InMg3Sb3 (#186) was studied in r2SCAN meta-GGA, where its total magnetic moment equals 0.00 μB/formula unit. Within HSEsol, In3Pt2Co (#164) (remark: another spin order may be lower) is found to have a magnetic moment per formula unit of 1.92 μB. Ru2LuSi2 (#139) was studied in DFT (PBE), where its total spin moment equals 0.00 μB/formula unit. Au3Mn5Li (#5) was studied in r2SCAN meta-GGA, where its net moment equals 0.00 μB per formula unit. Within r2SCAN meta-GGA, zinc-blende SnGe is found to have a magnetic moment per formula unit of 0.00 μB. Ta2FeIr2CoAl2 (P-4m2) was studied in HSE06 hybrid DFT (remark: another spin order may be lower), where its net moment per formula unit equals 5.00 μB. Within r2SCAN meta-GGA, CdLi2GeS4 (#121) is found to have a magnetic moment per formula unit of 0.00 μB. Pt3Lu5 (#193) was studied in r2SCAN meta-GGA, where its magnetic moment equals 0.00 μB per formula unit. Within r2SCAN+rVV10, UO2F2 (#166) is found to have a total spin moment of 0.00 μB per formula unit. Within HSE06 hybrid DFT, HfBa2PoO6 (#225) is found to have a net magnetic moment per formula unit of 0.00 μB. LaC6O (#164) was studied in r2SCAN meta-GGA, where its total spin moment equals 0.00 μB/formula unit. Within r2SCAN meta-GGA, GaAuSiF6 (#143) is found to have a net magnetic moment per formula unit of 0.05 μB.